PBE predicts that NaTaCrH6 (space group F-43m) has a magnetic moment of 0.00 μB per formula unit. MGGAC gives Fe₂CoNiB₄ (space group Amm2, orthorhombic) (remark: another spin order may be lower) a magnetic moment of 3.54 μB/formula unit. MVS predicts that SrCuCo₂F₈ (space group Cmmm, orthorhombic) (remark: other calculations of this phase find no net moment) has a magnetic moment of 7.00 μB per formula unit. r²SCAN+rVV10 predicts that K₃Mo₁₀O₃₀ (space group C2/m, monoclinic) has a magnetic moment per formula unit of 0.00 μB. HSEsol gives LiCuVO₄ (space group Imma, orthorhombic) (remark: in its own antiferromagnetic order) a total magnetic moment of 0.00 μB per formula unit. HISS gives MnFe₃Co (space group Imm2, orthorhombic) (remark: another spin order may be lower) a total magnetic moment of 13.97 μB per formula unit. HSE06 gives SrCaSn (space group Pnma, orthorhombic) a magnetic moment per formula unit of 0.00 μB. r2SCAN gives Co₂Pt₃ (space group I4/mmm, tetragonal) a total spin moment of 5.28 μB per formula unit.